Calculated properties

Crystal, Symmetry, Case, Method, Remark, Result
BaCuSn3, "I4mm, tetragonal", -, r2SCAN, -, average DOS within approximately ±0.2 eV of the Fermi level 0.246 states/eV per atom
ScMg3Rh4, "R-3m, rhombohedral", -, r2SCAN, -, scandium electric field gradient (Vzz) 0.02 ×10²¹ V/m²
IrCo4Al5, "P4/mmm, tetragonal", -, r2SCAN, -, unit-cell parameter a 2.870 Å; unit cell dimension c 14.25 Å; calculated density 7.964 g/cm^3; average distance from each atom to its closest neighbor 2.469 Å
Ni(O2)Cl, P-1, -, r2SCAN, -, Curie temperature TC 156 K; T_MFA 376 K; Curie–Weiss θ 376 K; bandwidth of the spin-wave dispersion 379 meV
MgCrIn5, "P4/mmm, tetragonal", -, r2SCAN, -, magnesium electric field gradient (Vzz) -0.30 ×10²¹ V/m²; ηQ(Mg) 0.00; magnitude of e²qQ/h at the Mg site 1.46 MHz; highest Mg NQR frequency 0.439 MHz; chromium electric field gradient (Vzz) -0.10 ×10²¹ V/m²; ηQ(Cr) 0.00
V3Co3Ga2, "Pn-3m, cubic", -, r2SCAN, -, largest atomic magnetic moment 1.04 μB; μ_0M_s 0.32 T; unsigned degree of spin polarisation at EF 23 %; magnetic energy difference ΔE = E_other − EFM (lowest-energy other order) 4 meV per magnetic atom
cubic Laves phase DyMn2, -, -, r2SCAN, 4f levels left out, computed electronic band gap 0.00 eV
CsNaGe2F6, "Pm, monoclinic", -, PBEsol, -, incompressibility 8 GPa
TaVO5, "Pnma, orthorhombic", "cadmium on the vanadium site, sublattice concentration 1/4", PBEsol, -, M_tot per cell 3 μB; highest spin magnetic moment among all atomic sites 0.929 μB
Cs2Bi2SnS6, C2/m, -, HSE06, -, computed minimum direct band gap 2.23 eV; computed band-gap energy (incl. SOC) 1.72 eV; computed minimum direct band gap with spin-orbit coupling 1.75 eV
ErNi4Cd, "F-43m, cubic", -, r2SCAN, -, real part of the dielectric function at 633 nm -12; imaginary part of the relative permittivity at 633 nm 18
cubic VH2 (111)/monoclinic Y2MoO6 (110) interface, -, -, r²SCAN+rVV10, -, smallest cross-interface atomic separation 2.00 Å; interface dipole -0.32 eV